optB88-vdW run on monoclinic BiSrO3 [#14] finished: electron effective mass = 0.39 m_e
r²SCAN run on tetragonal SnInCu2Pd2 [#107] finished: lattice constant a = 3.795 Å, lattice constant c = 13.83 Å, density = 9.559 g/cm³, mean distance to the nearest neighbour = 2.649 Å, shortest distance from Pd to its first shell of neighbours = 2.604 Å, longest distance from Pd to its first shell of neighbours = 2.838 Å
r²SCAN+rVV10 run on Ce(SO4)2·4H2O [Fddd] finished: cohesive energy = 4.34 eV/atom, density = 3.00 g/cm³ [expt.: Ce(SO4)2(H2O)4 (phase not stated): density = 2.892 g/cm³ (298 K, orange form)]
r²SCAN run on cubic Fe2TiZr [#225] finished: volume = 15 Å³/atom
r²SCAN run on Y4MgZnAl2 [R-3m] finished: mean Bader basin volume (Y) = 18.7 Å³, mean Bader basin volume (Mg) = 12.8 Å³, mean Bader basin volume (Zn) = 27.2 Å³, mean Bader basin volume (Al) = 38.7 Å³
r²SCAN + SOC run on rhombohedral Nb3ZrO6 [#148] (remark: The undoped crystal's own electrons and holes change the coefficient by 10 μV/K or more up to 10¹⁸ per cm³ at 900 K, and the second set's often at heavier doping and lower temperature too. Those values hang on the gap, and on giving electrons and holes the same relaxation time. r2SCAN usually makes a gap too narrow. HSE06 gives these bands a gap of 1.93 eV) finished: undoped Seebeck coefficient with scattering by density of states (600 K) = 745 μV/K, undoped Seebeck coefficient with scattering by density of states (900 K) = 431 μV/K
SCAN run on trigonal Al2Ga2PAs3 [#156], +2% uniaxial strain along [0001] (remark: doubtful) finished: electron effective mass = 0.33 m_e
rVV10 run on monoclinic Al3B5N5P3 [#8] finished: volume = 11 Å³/atom
MACE-MPA-0 (machine-learned potential) run on V4FeCo5Al2 [I4/mmm] (remark: doubtful: it relaxed to a cell whose proportions differ from the given one's by over 8%) finished: elastic Debye temperature = 455.2 K
r²SCAN run on monoclinic K3TbP2O8 [#11], at 600 K finished: lattice thermal conductivity within one 100 nm grain (a) = 0.70 W/(m K), lattice thermal conductivity within one 100 nm grain (b) = 0.98 W/(m K), lattice thermal conductivity within one 100 nm grain (c) = 0.88 W/(m K)
r²SCAN+rVV10 with HSE06 band edges run on Immm K2PtS2(013) on R-3m GeSb2Te4(0001) finished: valence offset (film less substrate) = -0.543 eV, conduction offset (film less substrate) = 1.63 eV
mBEEF run on LaCuO [P4/nmm] finished: computed band gap = 0.0 eV